Calculations on orthorhombic Sr4TiCoO8 [Cmmm, orthorhombic] with PET-OMat-S (machine-learned potential) yield a cell volume (28 atoms) of 374.4 Å³.

With r2SCAN, we obtain for rhombohedral NaBa3SbO6 [R-3c, rhombohedral] a cell volume (hexagonal axes) of 1095 Å³, a number of formula units Z of 6 and a volume per atom of 16.59 Å³.